Simulation summary

r2SCAN+SOC predicts that pyrochlore Hg2Ru2O7 has a m_orb(Hg) for M ∥ c of 0.004 Bohr magnetons and a m_orb(Hg) for M ∥ [110] of 0.002 Bohr magnetons.

r2SCAN+SOC gives Ni1 Pt4 Rh5 in No. 123 a m_orb(Ni) for M ∥ c of 0.058 Bohr magnetons and a m_L(Ni) with spins along the a direction of 0.053 Bohr magnetons.

r2SCAN+SOC gives V4SiTe8 in F-43m a m_L(V) with spins along the a direction of -0.024 Bohr magnetons.

r2SCAN+SOC predicts that Rb2CoPd2S4 in Fmmm has an orbital magnetic moment of cobalt with spins along the b axis of 0.023 Bohr magnetons and a m_L(Co) with spins along the a direction of 0.021 Bohr magnetons.

r2SCAN+SOC predicts that Fe1 Pd1 Pt1 V1 in No. 119 has a m_L(V) with spins along the a direction of 0.016 Bohr magnetons.